formula & space group & method & remark & result & experiment \\
\hline
dimagnesium silicide & Fm-3m & HSE06 & - & computed minimum vertical gap between the valence and conduction bands 2.54 eV & smallest direct gap = 2.1 eV (fluorite, Γ15 to Γ1 transition, from optical spectra) \\
OsTlO4 & I41/a & HSE06 & - & computed minimum vertical gap between the valence and conduction bands 1.11 eV & - \\
ScVO3 & Ibca & HSE06 & - & computed minimum vertical gap between the valence and conduction bands 2.53 eV & - \\
C6H10N2O4 & Ibam & HSE06 & - & computed minimum vertical gap between the valence and conduction bands 2.40 eV; bandgap calculated with spin–orbit coupling (SOC) 2.30 eV & - \\
CdAsP & I212121 & r2SCAN+rVV10 & - & computed minimum vertical gap between the valence and conduction bands 1.41 eV & - \\
YbKO2 & P63/mmc & HSE06 & - & computed minimum vertical gap between the valence and conduction bands 4.96 eV & - \\
AlInZnSe4 & I-4 & HSE06 & - & computed minimum vertical gap between the valence and conduction bands 2.55 eV; bandgap calculated with spin–orbit coupling (SOC) 2.41 eV; computed minimum direct band gap with spin-orbit coupling 2.41 eV & - \\
K2RuO2 & P-42m & HSE06 & - & computed minimum vertical gap between the valence and conduction bands 3.19 eV & - \\
KNdGeS4 & P21 & HSE06 & 4f levels left out & computed minimum vertical gap between the valence and conduction bands 3.47 eV & - \\
BF3 & P21/c & HSE06 & - & computed minimum vertical gap between the valence and conduction bands 11.10 eV; bandgap calculated with spin–orbit coupling (SOC) 10.93 eV & - \\
chalcopyrite zinc silicon diarsenide & - & HSE06 & - & computed minimum vertical gap between the valence and conduction bands 1.79 eV; density 4.66 g/cm^3; formation energy with respect to competing phases -92 meV per atom & smallest direct gap = 2.12 eV (chalcopyrite, 300 K, A transition, pseudodirect material), density = 4.7 g/cm³ (chalcopyrite) \\
NiTl2F4 & I4/mmm & HSE06 & - & computed minimum vertical gap between the valence and conduction bands 4.56 eV; bandgap calculated with spin–orbit coupling (SOC) 4.32 eV & - \\
Na2PbMgO4 & P2/m & HSE06 & - & computed minimum vertical gap between the valence and conduction bands 2.82 eV; bandgap calculated with spin–orbit coupling (SOC) 2.73 eV; computed minimum direct band gap with spin-orbit coupling 2.83 eV & - \\
C16H14O4 & P-1 & HSE06 & - & computed minimum vertical gap between the valence and conduction bands 2.78 eV; bandgap calculated with spin–orbit coupling (SOC) 2.78 eV & - \\
K2CeCl6 & C2/m & HSE06 & - & computed minimum vertical gap between the valence and conduction bands 3.36 eV; bandgap calculated with spin–orbit coupling (SOC) 3.28 eV & - \\
Na2Ca3US6 & C2/m & r2SCAN & - & computed minimum vertical gap between the valence and conduction bands 0.92 eV; bandgap calculated with spin–orbit coupling (SOC) 0.82 eV & - \\
BiIn4Sb3 & P2/m & r2SCAN+rVV10 & - & computed minimum vertical gap between the valence and conduction bands 0.08 eV & - \\
VTiGdSrO6 & P21 & HSE06 & - & computed minimum vertical gap between the valence and conduction bands 1.51 eV & - \\
BaAl2Se4 & P4/nbm & HSE06 & - & computed minimum vertical gap between the valence and conduction bands 4.07 eV; bandgap calculated with spin–orbit coupling (SOC) 3.74 eV; computed minimum direct band gap with spin-orbit coupling 3.92 eV & - \\
GaCuCl4 & P-42c & HSE06 & - & computed minimum vertical gap between the valence and conduction bands 3.84 eV; bandgap calculated with spin–orbit coupling (SOC) 3.74 eV & - \\
CaCeC2O6F & C2/c & HSE06 & - & computed minimum vertical gap between the valence and conduction bands 4.70 eV & - \\
NiK3H5 & P4/mbm & HSE06 & - & computed minimum vertical gap between the valence and conduction bands 4.00 eV; bandgap calculated with spin–orbit coupling (SOC) 3.93 eV & - \\
ZnMg2S3 & Cmc21 & HSE06 & - & computed minimum vertical gap between the valence and conduction bands 4.24 eV & - \\
PbFrAs & R3m & HSE06 & - & computed minimum vertical gap between the valence and conduction bands 0.93 eV; bandgap calculated with spin–orbit coupling (SOC) 0.41 eV; computed minimum direct band gap with spin-orbit coupling 0.45 eV & - \\
NiF3 & C2 & r2SCAN+U & - & computed minimum vertical gap between the valence and conduction bands 0.54 eV & - \\
BPSe4 & I222 & HSE06 & - & computed minimum vertical gap between the valence and conduction bands 1.88 eV; bandgap calculated with spin–orbit coupling (SOC) 1.82 eV & - \\
SnTiO4 & Cm & GW (G₀W₀@r2SCAN) & - & computed minimum vertical gap between the valence and conduction bands 3.98 eV; Z factor at the valence band edge 0.74; Z_CBM 0.75; bandgap calculated with spin–orbit coupling (SOC) 3.98 eV; computed minimum direct band gap with spin-orbit coupling 3.98 eV & - \\
AlZnIrZr & F-43m & HSE06 & - & computed minimum vertical gap between the valence and conduction bands 1.34 eV; bandgap calculated with spin–orbit coupling (SOC) 0.42 eV; computed minimum direct band gap with spin-orbit coupling 1.32 eV & - \\
Rb4Re2O9 & C2/c & r2SCAN0 & - & computed minimum vertical gap between the valence and conduction bands 5.03 eV; density 5.12 g/cm^3; formation energy with respect to competing phases -3 meV per atom & - \\
C26H24N2NiO2S4 & P-1 & r2SCAN+rVV10 & - & computed minimum vertical gap between the valence and conduction bands 1.83 eV & - \\
GaLaF & R-3m & HSE06 & - & computed minimum vertical gap between the valence and conduction bands 1.28 eV; bandgap calculated with spin–orbit coupling (SOC) 0.51 eV & - \\
Th3CrN6 & Cmc21 & r2SCAN & - & computed minimum vertical gap between the valence and conduction bands 1.90 eV; bandgap calculated with spin–orbit coupling (SOC) 1.78 eV & - \\